Calculated properties

Calculations on Cd₇Rh₄Sc₅ [#123] with r2SCAN yield a formation energy of -0.57 eV/atom.
Calculations on Li₃As [#225] with HSE06 yield a formation energy of -0.78 eV/atom. In experiments on Li3As (P63/mmc), the formation enthalpy is -340 kJ/mol.
Calculations on Cs₂SiCl₆ [#225] with r²SCAN+rVV10 yield a formation energy of -1.89 eV/atom.
With r2SCAN, we obtain for TaMnCu₂O₆ [#12] a formation energy of -1.83 eV/atom.
Calculations on LuHS [P63/mmc] with r²SCAN+D4 yield a formation energy of -1.71 eV/atom.
With r²SCAN+rVV10, we obtain for Na₂KBN₂ [#139] a formation energy of -0.68 eV/atom.
With r²SCAN+rVV10, we obtain for CdRaBr₄ [#88] a formation energy of -1.73 eV/atom.
With PET-MAD-S 1.6 (machine-learned potential), we obtain for PdPtTe2 [R3m] a formation energy of -0.34 eV/atom.
Calculations on SrPb₂PF₁₁ [#1] with r²SCAN+rVV10 yield a formation energy of -3.02 eV/atom.
Calculations on LaAcNi2O6 [R32] with r2SCAN yield a formation energy of -2.48 eV/atom.
Calculations on CuLi₄NaN₂ [#191] with r2SCAN yield a formation energy of -0.31 eV/atom.
Calculations on TcMnBa₂O₆ [#194] with r²SCAN+U yield a formation energy of -2.52 eV/atom.
With PBE, we obtain for ordered Ba₀.₅Sr₀.₅AgAs [#164] a formation energy of -0.81 eV/atom.
With r2SCAN, we obtain for BiNBr₃ [#22] a formation energy of -0.66 eV/atom.
Calculations on NbGaO₄ [#12] with r²SCAN+D4 yield a formation energy of -2.60 eV/atom.
With r²SCAN+rVV10, we obtain for SnMnThN [#11] a formation energy of -1.00 eV/atom.
With r²SCAN+rVV10, we obtain for TcTiPb₂O₆ [#225] a formation energy of -2.07 eV/atom.
With r2SCAN, we obtain for PtIr₄Fe₂Zr [#139] a formation energy of -0.48 eV/atom.
With r2SCAN, we obtain for LuSc2ReC4 [Immm] a formation energy of -0.46 eV/atom.
Calculations on SrNa₂P₄O₁₂ [#5] with PBEsol yield a formation energy of -2.41 eV/atom.
Calculations on SnLi₂TeO₆ [#34] with r2SCAN yield a formation energy of -1.75 eV/atom.
With PBEsol, we obtain for Hf3TiNi4Sn4 [P-43m] a formation energy of -0.66 eV/atom.
With r2SCAN, we obtain for V3Tc2 [P4/mmm] a formation energy of -0.40 eV/atom.
Calculations on Sb2Si2O7 [Imm2] with HSE06 yield a formation energy of -2.14 eV/atom.
With HSE06+D3, we obtain for LiBaCO₃F [#188] a formation energy of -2.60 eV/atom.
Calculations on AlNiCoSc [#216] with r2SCAN yield a formation energy of -0.55 eV/atom.
With r2SCAN, we obtain for RhY₃ [#62] a formation energy of -0.52 eV/atom.
Calculations on CaAlAsS [P3m1] with r2SCAN yield a formation energy of -1.42 eV/atom.
With r²SCAN+rVV10, we obtain for LaI₅ [#11] a formation energy of -1.18 eV/atom.
With HSE06, we obtain for BCN [#156] a formation energy of -0.75 eV/atom.
With PBE, we obtain for B2 PtAl a formation energy of -0.94 eV/atom. Measurements on PtAl (P213) find a formation enthalpy of -47.95 kcal/mol (298 K).
Calculations on ZrThN₂I₂ [#59] with r²SCAN+rVV10 yield a formation energy of -1.84 eV/atom.